Calculations on CsMnN2 (space group Cmce, orthorhombic) with r²SCAN yield an energy above hull of 38 meV/atom, a cohesive energy of 3.74 eV/atom, a states at Fermi level of 0.24 per eV per atom, an unenhanced Sommerfeld coefficient of 2.28 mJ/(mol K²) and a density of 4.73 g/cm³. With r2SCAN+rVV10, we obtain for Ba4RhAuCl2 (space group P2/m, monoclinic) an energy above hull of 42 meV/atom, a cohesive energy of 4.01 eV/atom, a states at Fermi level of 0.62 per eV per atom, an unenhanced Sommerfeld coefficient of 11.60 mJ/(mol K²), a density of 5.61 g/cm³ and a formation energy with spin-orbit coupling of -1.360 eV/atom. With r²SCAN, we obtain for Sr2Ir4SbAs3 (space group P-4m2, tetragonal) an energy above hull of 108 meV/atom, a cohesive energy of 4.91 eV/atom, a states at Fermi level of 0.42 per eV per atom, an unenhanced Sommerfeld coefficient of 10.0 mJ/(mol K²), a density of 10.98 g/cm³ and a formation energy with spin-orbit coupling of -0.575 eV/atom. With r²SCAN, we obtain for RuRh4In5 (space group P4/mmm, tetragonal) an energy above hull of 28 meV/atom, a cohesive energy of 4.43 eV/atom, a states at Fermi level of 0.32 per eV per atom, an unenhanced Sommerfeld coefficient of 7.5 mJ/(mol K²) and a density of 10.99 g/cm³.